Task: estimate the GGA-PBEsol result for B2 nickel monoaluminide.
Answer: conventional cell volume 23.55 Å³, number of formula units Z 1 and volume per atom 11.78 Å³

Q: What does HSE give for cubic double perovskite TaScBa2O6?
A: The conventional cell volume (Z = 4) is 555.6 Å³.

Task: estimate the DFT-LDA result for tetragonal CHN (I4mm).
Answer: unit cell volume 65.71 Å³ and number of formula units Z 2

Task: estimate the GGA-PBEsol result for ZrGeO4 (zirconium germanate) (P4/nbm).
Answer: unit-cell volume (12 atoms) 123.1 Å³ and volume per atom 10.26 Å³